Calculated properties

* LiTl2YbCl6 [P21/c]: r2SCAN+rVV10 depth of the opposite-spin VBM below the overall VBM 0.02 eV, conduction band edge splitting ΔEc between spin channels 4.40 eV
* tetragonal Ca4Zn [P-421c, #114]: r2SCAN meta-GGA intensity reflection coefficient at 450 nm 64 %, intensity reflection coefficient at 550 nm 71 %, intensity reflection coefficient at 633 nm 75 %, intensity reflection coefficient at 650 nm 76 %
* fluorite protactinium dioxide: r2SCAN meta-GGA perceptual lightness L* 57, a* coordinate in CIELAB color space -18, colour coordinate b* 57, C*ab 60
* monoclinic LaAgMgFeO6 [Pc, #7]: r2SCAN+U E_form -1.95 eV per atom
* orthorhombic MgH4C4O6 [I222, #23]: r2SCAN meta-GGA energy above the convex hull 146 meV atom⁻¹, cohesive energy (E_coh) 5.05 eV per atom, density ρ 2.16 g/cm³
* tetragonal Rb2CuPdF6 [I4/mmm, #139]: r2SCAN meta-GGA energy above the convex hull 9 meV atom⁻¹, cohesive energy (E_coh) 3.73 eV per atom, density ρ 5.09 g/cm³
* orthorhombic AcTiAsO2 [Cmcm, #63]: r2SCAN meta-GGA elastic stiffness C44 67.1 GPa, elastic stiffness C55 82.0 GPa, elastic stiffness C66 72.2 GPa
* orthorhombic V3SnN [Cmcm, #63]: r2SCAN meta-GGA orbital-resolved DOS at EF for V 3d (eV⁻¹ per V atom) 0.71, orbital-resolved DOS at EF for Sn 5s (eV⁻¹ per Sn atom) 0.015, orbital-resolved DOS at EF for Sn 5p (eV⁻¹ per Sn atom) 0.10, orbital-resolved DOS at EF for N 2p (eV⁻¹ per N atom) 0.051